* CrB-type YGe: r²SCAN cell volume 181.8 Å³, number of formula units Z 4